Calculated properties

Calculations on Si2BAs [I-42d] (at 600 K) with r2SCAN yield a cubic force at classical thermal amplitudes (% of harmonic) of 18, a percentage contribution of four-phonon processes to the scattering of heat-carrying phonons of 10 and a wave-like tunneling share of κL in percent of 1.
With r2SCAN+U, we obtain for MgMnAsO6 [P-31c] (at 600 K) a cubic force at classical thermal amplitudes (% of harmonic) of 22, a percentage contribution of four-phonon processes to the scattering of heat-carrying phonons of 5 and a wave-like tunneling share of κL in percent of 12.
Calculations on Gd3AuO6 [P-1] (at 300 K) with r2SCAN yield a cubic force at classical thermal amplitudes (% of harmonic) of 16, a percentage contribution of four-phonon processes to the scattering of heat-carrying phonons of 8 and a wave-like tunneling share of κL in percent of 5.
Calculations on Ba2AlRuO6 [R-3m] (absolute temperature 300 K) with r2SCAN yield a cubic force at classical thermal amplitudes (% of harmonic) of 15, a percentage contribution of four-phonon processes to the scattering of heat-carrying phonons of 8 and a wave-like tunneling share of κL in percent of 9.
With r2SCAN, we obtain for Sr2GaTaO6 [C2/m] (absolute temperature 300 K) a cubic force at classical thermal amplitudes (% of harmonic) of 14, a percentage contribution of four-phonon processes to the scattering of heat-carrying phonons of 16 and a wave-like tunneling share of κL in percent of 12.
With r2SCAN, we obtain for BaNb2O6 [C2/m] (at 300 K) a cubic force at classical thermal amplitudes (% of harmonic) of 15, a percentage contribution of four-phonon processes to the scattering of heat-carrying phonons of 10 and a wave-like tunneling share of κL in percent of 8.
Calculations on Sr3PbNiO6 [R-3c] (at 600 K) with r2SCAN+U yield a cubic force at classical thermal amplitudes (% of harmonic) of 23, a percentage contribution of four-phonon processes to the scattering of heat-carrying phonons of 8 and a wave-like tunneling share of κL in percent of 22.
Calculations on CsV(SO4)2 [P-3] (absolute temperature 600 K) with r2SCAN+U yield a cubic force at classical thermal amplitudes (% of harmonic) of 19.